Computed values

Formula	Symmetry	Functional	Remark	Result
triclinic CuWO4	-	SevenNet-l3i5 (machine-learned potential)	not the ground state	unit-cell volume 142.4 Å³; number of formula units Z 2
monoclinic ZrSn2S2Se4	Cm, #8	rev-vdW-DF2	-	unit cell volume 453.7 Å³; number of formula units Z 2; volume per atom 25.21 Å³
monoclinic CaTaWC	C2/m, #12	r2SCAN	-	cell volume V 1970 Å³; number of atoms in the cell 96
monoclinic OsFeSb3As	Pm, #6	PBEsol	-	unit cell volume (6 atoms) 115.1 Å³; volume per atom 19.19 Å³